compound; space group; theory; unit cell volume (hexagonal axes, Z = 18) [Å³]; volume per atom [Å³]
Zn2SiO4; R-3; PET-MAD (a learned potential that was trained on r²SCAN), at its own relaxed structure and not DFT's; 1564; 12.41